Crystal  Space group  Functional  Result
orthorhombic Zr$_2$TiGeO$_8$  Pmmm  MACE-MPA-0 (machine-learned potential)  cell volume V (12 atoms) 141.1 Å³; volume per atom 11.76 Å³
Mg4Mo3O12  Pnma  r2SCAN+U  cell volume V 931.0 Å³; number of atoms in the cell 76
rhombohedral YFe$_3$  R-3m  PBEsol  cell volume V (hexagonal axes) 511.8 Å³; number of formula units Z 9; volume per atom 14.22 Å³
tetragonal NH$_4$Br$_2$  I4mm  r2SCAN+rVV10  cell volume V 1389 Å³; number of atoms in the cell 84
MnP-type PdGe  Pnma  PBEsol  cell volume V (8 atoms) 126.6 Å³
monoclinic Pt$_3$NiSi$_4$  Pm  PBE  cell volume V (Z = 1) 116.8 Å³
MgPt2Cu  P4/mmm  r2SCAN  cell volume V (Z = 1) 57.40 Å³
clathrate-I Ba$_4$Cu$_3$Ge$_{20}$  -  r2SCAN+D3  cell volume V (Z = 2) 1199 Å³
tetragonal PbVO$_3$  P4/mmm  HSE06  cell volume V 56.81 Å³; number of formula units Z 1
tetragonal Cr$_2$In  I4/mmm  HSE06  cell volume V 85.23 Å³; number of formula units Z 2; volume per atom 14.21 Å³
tetragonal calcium stannate  P4/mbm  HSE06  cell volume V (Z = 2) 125.6 Å³
Ir2Be2Zn  I4/mmm  r2SCAN  cell volume V (Z = 2) 114.2 Å³